crystal, space group, theory, result
Y2SI, R-3m, DFT-r2SCAN, unit-cell volume (hexagonal axes) 311.8 Å³; number of formula units Z 3
MAX-phase Ta2GaC, -, DFT-PBEsol, unit-cell volume 111.8 Å³; number of formula units Z 2
WMoRu3Ir3, Amm2, DFT (LDA), conventional cell volume (16 atoms) 222.0 Å³
LaYSeS, R3m, DFT-PBEsol, "unit cell volume (hexagonal axes, 12 atoms) 286.9 Å³"